Simulation summary

DFT (LDA) run on InGa4P3As2 (I-4m2) finished: cell volume V = 433.0 Å³, number of atoms in the cell = 20